Computed values

## Ba₂Al₂Ge₃ in C2/m
r2SCAN results
bulk elastic modulus: 46 GPa

## KI in Fm3̄m
PET-OMat, Reuss's bound at 300 K, on a structure that the potential relaxed and DFT didn't results
bulk elastic modulus: 9 GPa
expt.: bulk modulus 12.2 GPa (NaCl structure, 298 K, from single-crystal elastic constants)